Simulation summary

According to r²SCAN, MgYPdSi2 [F222, orthorhombic] has a conventional cell volume (Z = 4) of 356.9 Å³.
At the r²SCAN level, Hf6Zn7 [R-3m, rhombohedral] shows a conventional cell volume (hexagonal axes) of 671.0 Å³ and a number of atoms in the cell of 39.
At the r2SCAN+rVV10 level, Ag5PO4 [I-4, tetragonal] shows a conventional cell volume of 284.8 Å³, a number of atoms in the cell of 20 and a volume per atom of 14.24 Å³.
According to MACE-MPA-0 (machine-learned potential), cubic LAO has a conventional cell volume (Z = 1) of 55.51 Å³.
At the optB88-vdW level, RhAl3 [Pm-3m, cubic] shows a conventional cell volume (Z = 1) of 59.33 Å³.
At the BEEF-vdW level, YZn3Al2 [Cmmm, orthorhombic] shows a conventional cell volume (Z = 2) of 216.1 Å³.
According to r²SCAN, KSn2Ge3 [C2/m, monoclinic] has a conventional cell volume of 646.8 Å³ and a number of atoms in the cell of 24.
According to PET-OMat-S (machine-learned potential), CaMnAlIn2 [P4/mmm, tetragonal] (remark: not the ground state) has a conventional cell volume (5 atoms) of 117.6 Å³ and a volume per atom of 23.51 Å³.